Calculated properties

## Ag2 Ca2 Mn1 Ni7 [Pm]
optB86b-vdW results
remark: another spin order may be lower
magnetic moment per formula unit: 3.57 μB

## Hf3 Se6 Te2 V1 [Pm]
HSE06+D3(BJ) results
remark: another spin order may be lower
magnetic moment per formula unit: 1.64 μB

## Rb2TeI2Cl4 [C2/m]
r2SCAN+rVV10 results
magnetic moment per formula unit: 0.00 μB

## rock-salt NaCl
PBE0 results
magnetic moment: 0.00 μB per formula unit